r2SCAN gives La2Rh2Si (C2/c) a unit cell volume (Z = 4) of 430.6 Å³.
r2SCAN predicts that Heusler NbCo2Al (Fm-3m, #225) has a unit cell volume of 209.1 Å³ and a number of formula units Z of 4.